{"compound": "triclinic C6H12N4OS", "space_group": "P-1, no. 2", "method": "r2SCAN+rVV10", "volume of the unit cell [Å³]": 424.8, "number of formula units Z": 2}
{"compound": "orthorhombic SrLaFe", "space_group": "Cmcm, no. 63", "method": "DFT (r2SCAN)", "remark": "doubtful", "cell volume V (12 atoms) [Å³]": 426.5}
{"compound": "Na2CuGe2O6", "space_group": "P21/c", "method": "DFT (PBE)", "conventional cell volume [Å³]": 328.1, "number of formula units Z": 2}
{"compound": "orthorhombic Ca5Co3O8", "space_group": "F222, no. 22", "method": "r2SCAN+U", "conventional cell volume (Z = 4) [Å³]": 776.3}
{"compound": "In3AlGa2P5As", "space_group": "P1", "method": "DFT (PBE)", "volume of the conventional unit cell [Å³]": 574.5, "number of formula units Z": 2, "volume per atom [Å³]": 23.94}
{"compound": "rhombohedral In3AlAsSb3", "space_group": "R3m, no. 160", "method": "DFT (PBEsol)", "unit cell volume (hexagonal axes, 24 atoms) [Å³]": 758.0}
{"compound": "Mg3Cd3TeS5", "space_group": "P31m", "method": "DFT (PBE)", "unit cell volume [Å³]": 312.4, "number of atoms in the cell": 12}
{"compound": "rhombohedral MgCd3TeSe3", "space_group": "R3m, no. 160", "method": "DFT (r2SCAN)", "unit cell volume (hexagonal axes) [Å³]": 714.4, "number of formula units Z": 3, "volume per atom [Å³]": 29.77}
{"compound": "trigonal Li2MnO2", "space_group": "P-3m1, no. 164", "method": "r2SCAN+U", "conventional cell volume (Z = 1) [Å³]": 45.80, "volume per atom [Å³]": 9.160}
{"compound": "orthorhombic In2GeS", "space_group": "Pmn2_1, no. 31", "method": "DFT (LDA)", "cell volume V [Å³]": 212.1, "number of atoms in the cell": 8, "volume per atom [Å³]": 26.52}
{"compound": "orthorhombic MnFeGaO4", "space_group": "Imma, no. 74", "method": "hybrid DFT (HSE06)", "unit cell volume (Z = 4) [Å³]": 304.9}
{"compound": "Ti2CSn MAX phase", "space_group": "P6_3/mmc, no. 194", "method": "PET-OMat-S (machine-learned potential)", "volume of the unit cell [Å³]": 120.5, "number of atoms in the cell": 8}
{"compound": "monoclinic Na2HgSiTe4", "space_group": "C2, no. 5", "method": "r2SCAN+rVV10", "cell volume V (16 atoms) [Å³]": 512.8}
{"compound": "trigonal BaGa2Au3", "space_group": "P-3m1, no. 164", "method": "PET-OMAD-S (machine-learned potential)", "volume of the conventional unit cell [Å³]": 130.2, "number of formula units Z": 1, "volume per atom [Å³]": 21.71}
{"compound": "Ti2MoNiSi4", "space_group": "Pm", "method": "DFT (PBE)", "unit cell volume [Å³]": 114.9, "number of formula units Z": 1}
{"compound": "monoclinic Ti2Ta2Nb2C3", "space_group": "C2/m, no. 12", "method": "DFT (r2SCAN)", "unit cell volume (Z = 2) [Å³]": 246.6}